| Crystal | Space group | Case | Functional | Result |
|---|---|---|---|---|
| CaMgAsO4F | C2/c | P substituting for As, 1 in 4 | r²SCAN | substitution energy -3.9 eV |
| magnesium scandium indium chloride (MgScInCl6) | P-31c, #163 | - | r2SCAN+rVV10 | electron density of states mass 6.8 m_e; effective density of conduction states at 300 K 4.4e+20 per cm³; distance to the next conduction band 0.00 eV; hole mass 0.85 m_e; hole density of states mass 0.84 m_e; effective density of valence states at 300 K 1.9e+19 per cm³ |
| HgBi2 intermetallic | P-3m1, #164 | (10-10) facet, 7.8 Å slab | v2-sregTM | work function 4.2 eV |
| C2/c LaNbO4(010) with a P21/c La2Si2O7(011) overlayer | - | - | r2SCAN+rVV10 with HSE06 band edges | valence offset (film less substrate) 0.47 eV; conduction offset (film less substrate) 2.15 eV |